Computed values

Formula; Symmetry; Theory; V/N [Å³ per atom]
Mg2Pd2Zn; Immm; DFT (r2SCAN); 17.1